Simulation summary

According to r²SCAN, A15 V3Au (Pm-3n) has a net spin moment of 0.00 μB/atom.